DFT results

Formula & Symmetry & System & Method & Remark & Result \\
\hline
wurtzite AlN & P63mc & Ga on Al's site next to O on N's site & HSE & - & binding energy E$_{b}$ for Fermi energy at the valence band edge (positive = bound) 0.00 eV; binding energy E$_{b}$ for Fermi energy at mid-gap (positive = bound) 0.00 eV; binding energy E$_{b}$ for Fermi energy at the conduction band edge (positive = bound) 1.16 eV; binding energy E$_{b}$ for neutral pair from neutral constituents (positive = bound) 0.60 eV \\
bixbyite indium sesquioxide & - & defect pair of fluorine in an interstitial position and indium-site magnesium & r²SCAN & Mg_In–F_i can rearrange into a lower defect; F_i can rearrange into a lower defect & binding energy E$_{b}$ for Mg$_\text{In}$[-] + F$_\text{i}$[0] -> (Mg$_\text{In}$-F$_\text{i}$)[-] (positive = bound) 0.38 eV; binding energy E$_{b}$ for Mg$_\text{In}$[-] + F$_\text{i}$[-] -> (Mg$_\text{In}$-F$_\text{i}$)[2-] (positive = bound) -0.30 eV \\
anatase titania & - & defect pair of hydrogen in an interstitial position and oxygen-site nitrogen & r²SCAN & - & binding energy E$_{b}$ for N$_\text{O}$[-] + H$_\text{i}$[+] -> (N$_\text{O}$-H$_\text{i}$)[0] (positive = bound) 0.55 eV \\
β-gallia & C2/m & defect pair of a gallium vacancy and oxygen-site fluorine & PBE0 & the host may rearrange around v_Ga(-2); v_Ga can rearrange into a lower defect & binding energy E$_{b}$ for F$_\text{O}$[+] + V$_\text{Ga}$[2-] -> (F$_\text{O}$-V$_\text{Ga}$)[-] (positive = bound) 2.08 eV \\
4H-SiC & P63mc & B on Si's site next to a vacancy of Si & HSE & B_Si–v_Si can rearrange into a lower defect; v_Si can rearrange into a lower defect & binding energy E$_{b}$ for Fermi energy at mid-gap (positive = bound) -0.06 eV \\
monoclinic ZrO2 & P21/c & Ga on Zr's site next to interstitial F & r²SCAN & F_i can rearrange into a lower defect & binding energy E$_{b}$ for Ga$_\text{Zr}$[-] + F$_\text{i}$[-] -> (Ga$_\text{Zr}$-F$_\text{i}$)[2-] (positive = bound) 0.21 eV \\
HfSiO4 & I41/amd & Si on Hf's site next to a vacancy of Hf & r²SCAN & the host may rearrange around Si_Hf–v_Hf(+3); the host may rearrange around v_Hf(+2) & binding energy E$_{b}$ for Si$_\text{Hf}$[+] + V$_\text{Hf}$[2+] -> (Si$_\text{Hf}$-V$_\text{Hf}$)[3+] (positive = bound) 1.92 eV \\
bixbyite yttrium(III) oxide & - & defect pair of yttrium-site germanium and yttrium-site calcium & PBE0 & some electrons of Ca_Y–Ge_Y(-3) may be the host's own; some electrons of Ge_Y(-2) may be the host's own & binding energy E$_{b}$ for Ca$_\text{Y}$[-] + Ge$_\text{Y}$[2-] -> (Ca$_\text{Y}$-Ge$_\text{Y}$)[3-] (positive = bound) -0.37 eV \\